Calculations on non-crystalline W–Al (76 at.% W and 24 at.% Al) with r2SCAN meta-GGA (remark: a learned potential made the glass; some cells are partly ordered) yield a harmonic heat capacity (500 K) of 0.166 J/(g K) and a harmonic heat capacity (600 K) of 0.167 J/(g K).
With r2SCAN+rVV10, we obtain for amorphous Si72Y21Al7 oxynitride with 72% N (remark: a learned potential made the glass) a harmonic heat capacity (100 K) of 0.184 J/(g K), a harmonic heat capacity (150 K) of 0.308 J/(g K), a harmonic heat capacity (200 K) of 0.418 J/(g K), a harmonic heat capacity (250 K) of 0.512 J/(g K), a harmonic heat capacity (300 K) of 0.590 J/(g K) and a harmonic heat capacity (400 K) of 0.704 J/(g K).
Calculations on TaSiOx glass (Ta:Si = 73:27) with r2SCAN+rVV10 (remark: a learned potential made the glass) yield a harmonic heat capacity (500 K) of 0.402 J/(g K) and a harmonic heat capacity (600 K) of 0.420 J/(g K).
With r2SCAN+rVV10, we obtain for SiO2-Li2O glass (36 mol% Li2O, balance SiO2) (remark: a learned potential made the glass) a harmonic heat capacity (100 K) of 0.334 J/(g K), a harmonic heat capacity (150 K) of 0.548 J/(g K), a harmonic heat capacity (200 K) of 0.725 J/(g K), a harmonic heat capacity (250 K) of 0.867 J/(g K), a harmonic heat capacity (300 K) of 0.980 J/(g K) and a harmonic heat capacity (400 K) of 1.14 J/(g K).
Calculations on non-crystalline Fe–Co–B (85 at.% Fe, 5 at.% Co and 10 at.% B) with r2SCAN meta-GGA (remark: a learned potential made the glass) yield a harmonic heat capacity (100 K) of 0.238 J/(g K), a harmonic heat capacity (150 K) of 0.331 J/(g K), a harmonic heat capacity (200 K) of 0.383 J/(g K), a harmonic heat capacity (250 K) of 0.414 J/(g K), a harmonic heat capacity (300 K) of 0.433 J/(g K) and a harmonic heat capacity (400 K) of 0.454 J/(g K).
Calculations on amorphous Sn56In24Si12W8 oxide with r2SCAN+rVV10 (remark: a learned potential made the glass) yield a harmonic heat capacity (500 K) of 0.451 J/(g K) and a harmonic heat capacity (600 K) of 0.468 J/(g K).
With r2SCAN meta-GGA, we obtain for non-crystalline Fe–Co–P (48 at.% Fe, 40 at.% Co and 12 at.% P) (remark: a learned potential made the glass) a harmonic heat capacity (500 K) of 0.445 J/(g K) and a harmonic heat capacity (600 K) of 0.449 J/(g K).
Calculations on Ge–Te–S glass (35 at.% Ge, 15 at.% Te and 50 at.% S) with r2SCAN+rVV10 (remark: a learned potential made the glass) yield a harmonic heat capacity (100 K) of 0.235 J/(g K), a harmonic heat capacity (150 K) of 0.298 J/(g K), a harmonic heat capacity (200 K) of 0.336 J/(g K), a harmonic heat capacity (250 K) of 0.358 J/(g K), a harmonic heat capacity (300 K) of 0.373 J/(g K) and a harmonic heat capacity (400 K) of 0.388 J/(g K).